First-principles data

## NiAs-type AlAs (P63/mmc)
rSCAN results
cell volume: 72.03 Å³
number of atoms in the cell: 4
volume per atom: 18.01 Å³

## LiGe10MoTe8Se4 (P3m1, #156)
r2SCAN+rVV10 results
cell volume V: 600.7 Å³
number of formula units Z: 1

## ScIn2AlN4 (R-3m, #166)
PET-OMat-S (machine-learned potential) results
volume of the conventional unit cell (hexagonal axes, 24 atoms): 276.3 Å³

## RbCdF2Br (P4mm, #99)
r2SCAN+D4 results
conventional cell volume: 120.7 Å³
number of formula units Z: 1
volume per atom: 24.14 Å³

## double perovskite Ba2MgMoO6
r2SCAN+D3(BJ) results
volume of the unit cell (Z = 4): 525.4 Å³
volume per atom: 13.13 Å³

## In2Al5As6P (R3m, #160)
r²SCAN results
cell volume (hexagonal axes, Z = 3): 1008 Å³

## GaIn2BN4 (Cm, #8)
GGA-PBE results
volume of the unit cell (16 atoms): 197.8 Å³

## BaNiSn (C2/m, #12)
SevenNet-0 (machine-learned potential) results
conventional cell volume: 339.5 Å³
number of formula units Z: 4